1. SiNCl (space group Pca21): r2SCAN+rVV10 elastic stiffness constant C44 14.6 GPa, elastic stiffness constant C55 83.7 GPa, elastic stiffness constant C66 6.5 GPa